First-principles data

We ran r2SCAN+rVV10 with HSE06 band edges on H in an interstitial position in CdInSbTe (R3m) (in the growth limit that most favours this defect) and found that its defect formation energy at the valence band maximum (q = +1) is 1.05 eV, its defect formation energy at the valence band maximum (q = 0) is 1.86 eV and its defect formation energy at the valence band maximum (q = -1) is 2.83 eV.
We ran r2SCAN+rVV10 with HSE06 band edges on substitutional F on the O site in C₁₂H₁₂Br₂CdN₂O₂ (P1̄) (chemical potentials set by the host's decomposition products) and found that its defect formation energy at the valence band maximum (q = +1) is 0.70 eV, its defect formation energy at the valence band maximum (q = 0) is 2.58 eV and its defect formation energy at the valence band maximum (q = -1) is 4.68 eV.
When In vacancy in Li2In2SiSe6 (Cc) (site 4a at 0.34 0.07 0.01, in the growth that favours it most) is calculated with r2SCAN+rVV10 with HSE06 band edges (remark: further charges may be stable), the defect formation energy at the valence band maximum (q = -3) is 6.75 eV.
When substitutional Si on the Ga site in ordered GaAs₀.₇₅P₀.₂₅ (P4̄3m) (in the growth limit that most favours this defect) is calculated with r2SCAN with HSE06 band edges, the defect formation energy at the valence band maximum (q = +1) is -0.42 eV, the defect formation energy at the valence band maximum (q = 0) is 1.24 eV and the defect formation energy at the valence band maximum (q = -1) is 3.42 eV.